{"compound": "AlGa2N3", "space_group": "P-3m1, #164", "method": "PBEsol", "unit-cell volume [Å³]": 54.23, "number of formula units Z": 1, "volume per atom [Å³]": 9.038}
{"compound": "GaPr3Te2", "space_group": "Fddd, #70", "method": "r2SCAN+rVV10", "unit-cell volume (96 atoms) [Å³]": 3031, "volume per atom [Å³]": 31.57}
{"compound": "lanthanum copper oxytelluride (LaCuOTe)", "space_group": "P4/nmm, #129", "method": "r2SCAN+rVV10", "unit-cell volume [Å³]": 161.2, "number of atoms in the cell": 8, "volume per atom [Å³]": 20.15}
{"compound": "Cl4HIn5O6", "space_group": "P21/m, #11", "method": "r2SCAN+rVV10", "unit-cell volume (Z = 2) [Å³]": 557.1}
{"compound": "rutile chromium dioxide", "space_group": "P42/mnm, #136", "method": "PBEsol+U", "remark": "not the ground state", "unit-cell volume [Å³]": 58.09, "number of formula units Z": 2, "volume per atom [Å³]": 9.682}
{"compound": "GeHf2", "space_group": "I4/mcm, #140", "method": "PET-OMat-S (machine-learned potential)", "unit-cell volume [Å³]": 233.1, "number of atoms in the cell": 12}
{"compound": "CoCuSn2", "space_group": "P-6m2", "method": "PET-OMat-S (machine-learned potential)", "unit-cell volume [Å³]": 145.5, "number of atoms in the cell": 8}
{"compound": "AgAu2W", "space_group": "P4/mmm, #123", "method": "HSE06", "unit-cell volume (Z = 1) [Å³]": 67.25, "volume per atom [Å³]": 16.81}
{"compound": "GeIn2O7Si", "space_group": "Cm, #8", "method": "MACE-MPA-0 (machine-learned potential)", "unit-cell volume [Å³]": 284.9, "number of formula units Z": 2, "volume per atom [Å³]": 12.95}
{"compound": "osmium pentachloride (OsCl5)", "space_group": "C2/m, #12", "method": "r²SCAN", "unit-cell volume (Z = 4) [Å³]": 646.3}
{"compound": "cesium bismuth telluride (CsBi4Te6)", "space_group": "C2/m, #12", "method": "r2SCANh", "unit-cell volume [Å³]": 3353, "number of atoms in the cell": 88, "volume per atom [Å³]": 38.10}
{"compound": "Ni2Pt3Ru", "space_group": "Cmmm, #65", "method": "r²SCAN", "unit-cell volume [Å³]": 326.2, "number of formula units Z": 4}
{"compound": "Fr2PuO5", "space_group": "P4/mmm", "method": "r2SCAN+rVV10", "unit-cell volume [Å³]": 196.3, "number of atoms in the cell": 8}
{"compound": "bronze-phase titanium dioxide", "method": "rigid-ion Morse (force field)", "remark": "doubtful: it relaxed to a cell whose proportions differ from the given one's by over 8%", "unit-cell volume (Z = 8) [Å³]": 294.1}
{"compound": "KNaInHg", "space_group": "P4/nmm", "method": "r²SCAN", "unit-cell volume (Z = 2) [Å³]": 247.9, "volume per atom [Å³]": 30.98}
{"compound": "Ag5Mg12Sr2", "space_group": "R-3m, #166", "method": "r²SCAN", "unit-cell volume (hexagonal axes) [Å³]": 1313, "number of formula units Z": 3}